r²SCAN predicts that a (11-21)-oriented hexagonal CaPdPb surface [#189] (remark: on the PdPb side of (11−21), S next to Ca, H to Ca and Pd) has a r2SCAN energy of H2S fragments coadsorbed on neighboring sites of -1.52 eV.